Compound & Space group & System & Functional & Result \\
\hline
V & Im-3m & Zr substituting for V, 1 in 32 & DFT-PBEsol & substitution energy 0.90 eV \\
yttrium iron nickel germanide YFeNiGe₂ & #119 & - & DFT-r2SCAN & elastic constant (C11) 183 GPa; elastic constant (C12) 82.1 GPa; elastic constant (C13) 87.1 GPa; elastic constant (C33) 174 GPa; elastic constant (C44) 68.0 GPa; elastic constant (C66) 49.5 GPa \\